DFT results

amorphous Si0.87Al0.13O1.935 by r2SCAN+rVV10 (remark: a learned potential made the glass; the cells have voids) => harmonic phonon specific heat at 100 K 0.258 J g⁻¹ K⁻¹, harmonic phonon specific heat at 150 K 0.411 J g⁻¹ K⁻¹, harmonic phonon specific heat at 200 K 0.540 J g⁻¹ K⁻¹, harmonic phonon specific heat at 250 K 0.648 J g⁻¹ K⁻¹, harmonic phonon specific heat at 300 K 0.740 J g⁻¹ K⁻¹, harmonic phonon specific heat at 400 K 0.879 J g⁻¹ K⁻¹
phosgenite (lead chlorocarbonate) by r²SCAN => mean on-site force constant Φii of Pb 75 N/m, mean on-site force constant Φii of C 854 N/m, mean on-site force constant Φii of O 371 N/m, mean on-site force constant Φii of Cl 33 N/m
strontium metaphosphate (space group P21, #4) by r²SCAN => E_hull 13 meV per atom, cohesive energy per atom 5.57 eV per atom, mass density 3.20 g/cm³; vs measured: SrP2O6 (amorphous): density 3.2 g/cm³
RbInH2 (space group Cmcm) by r²SCAN => In–H nearest-neighbor distance 1.83 Å, Rb–H nearest-neighbor distance 2.96 Å
ordered Pt2Al2.5In0.5 (space group Cm, #8) by DFT-LDA => density of states within about 0.2 eV of the Fermi energy 0.179 states/eV per atom
MgScGaO4 (space group Imma), at 600 K by r²SCAN => a-axis lattice thermal conductivity 13 W/(m K), b-direction phonon thermal conductivity kph 13 W/(m K), lattice thermal conductivity κl in the c direction 12 W/(m K)
amorphous Si0.56Li0.29Y0.15O1.49 by r²SCAN (remark: a learned potential made the glass) => DC dielectric constant 7.268
Ca2MgIr4Ge3 (space group P-4m2, #115) by r²SCAN => density of states at the Fermi level with spin-orbit coupling 0.35 per eV per atom